Simulation summary

According to rVV10, VPb2Br6 (C2/m) has a conventional cell volume of 541.4 Å³ and a number of atoms in the cell of 18.